Calculated properties

- MgScMoO4 in Imma, evaluated at temperature T = 300 K: r2SCAN+U lattice component of thermal conductivity (κ_l) 31 W/(m·K), k_L (no isotope scattering) 33 W/(m·K), phonon thermal conductivity for a grain size of 100 nm 12 W/(m·K), phononic thermal diffusivity 12 mm²/s, volumetric heat capacity at constant volume 2.62 MJ/(m³ K), heat-capacity-weighted anharmonic linewidth-to-frequency ratio in percent 0.72
- Na2PbP2O7 in P-1: r2SCAN hole mass 5° off [101] 2.8 mₑ, hole mass 26° off [10−1] 3.6 mₑ, hole mass 3° off the (010) normal 19 mₑ
- Fe6Co5Ir in Immm: r2SCAN Fe spin moment magnitude (with SOC) 3.13 μB, Co spin moment magnitude (with SOC) 1.98 μB, Ir spin moment magnitude (with SOC) 0.84 μB, total spin moment M_spin with spin–orbit coupling (SOC) 28.31 μB per formula unit
- 15R-ZnS, V_S, Wyckoff position 3a at (0, 0, 0.58), chemical potentials most favourable to the defect: r2SCAN with HSE06 band edges defect formation energy with E_F halfway between the VBM and CBM 2.04 eV